First-principles data

[MACE-MPA-0 (machine-learned potential)] W4C3 [I4/mmm]: unit cell volume (14 atoms) = 158.5 Å³
[PET-OMat-S (machine-learned potential)] nickel(II) telluride (NiTe) [I4/m, #87]: unit cell volume (Z = 8) = 325.2 Å³
[SevenNet-0 (machine-learned potential)] CdO [Fm-3m]: conventional cell volume = 109.5 Å³, number of formula units Z = 4
[r2SCAN] Pd13Tl3 [Pmm2, #25]: cell volume V = 517.1 Å³, number of formula units Z = 2, volume per atom = 16.16 Å³
[r2SCAN+rVV10] lead chloride iodide (PbICl) [Pnma, #62]: unit cell volume = 361.4 Å³, number of formula units Z = 4
[EAM (force field)] Co5Ni [P2/m, #10]: cell volume (Z = 1) = 69.32 Å³, volume per atom = 11.55 Å³
[MACE-MPA-0 (machine-learned potential)] magnesium metagermanate (MgGeO3) [R32, #155]: unit cell volume (hexagonal axes) = 300.6 Å³, number of formula units Z = 6
[r2SCAN] Cr3Ni2Rh6 [P-1, #2]: unit cell volume = 143.7 Å³, number of formula units Z = 1, volume per atom = 13.06 Å³
[PBEsol] hcp Cu [P63/mmc]: volume of the conventional unit cell (2 atoms) = 22.95 Å³
[PBEsol] TiPd2Ag4 [C2/m]: unit cell volume (Z = 2) = 220.6 Å³
[PBEsol] CrW7B8 [C2]: unit cell volume (Z = 2) = 321.7 Å³
[HISS] Li [Im-3m]: unit cell volume (2 atoms) = 42.67 Å³
[r2SCAN+U] V13O33 [Cm]: unit cell volume (92 atoms) = 1384 Å³
[PET-OMat-S (machine-learned potential)] Sc5Ni3 [P4/mmm, #123]: cell volume = 147.1 Å³, number of formula units Z = 1
[PET-OMat-S (machine-learned potential)] Fe2CoPd3 [P2/m, #10]: cell volume (Z = 1) = 81.91 Å³
[PBEsol] PdCdF6 [R-3, #148]: cell volume (hexagonal axes) = 325.5 Å³, number of formula units Z = 3